Crystal & Symmetry & Theory & Result \\
\hline
Tl2SrUSe4 & P2/m & r²SCAN+rVV10 & calculated band gap 0.50 eV \\
Zn12As7Te2 & C2/m & r2SCAN meta-GGA & volume 22.1 Å³ per atom \\
MgB2C2 & Cmce & HSE06 hybrid DFT & calculated band gap 1.89 eV \\
SrNi2Fe(PO4)3 & Imma & r²SCAN+U & bulk over shear modulus 1.86; longitudinal sound speed 7.15 km/s; transverse sound speed 4.01 km/s; mean sound speed 4.46 km/s; Debye temperature 584 K; minimum lattice thermal conductivity 1.6 W/(m K) \\
Pt2VMo2Se10 & P-3m1 & r²SCAN+rVV10 & magnetic moment 0.08 μB per atom \\
NbV3Mn6 & P4/mmm & r2SCAN meta-GGA & bulk modulus 103 GPa \\
Cu3CrS4 & P-43m & HSE06 hybrid DFT & calculated band gap 0.00 eV \\
Cs2BaSn2Te4 & C2/m & HSE06 hybrid DFT & calculated smallest direct gap 1.173 eV \\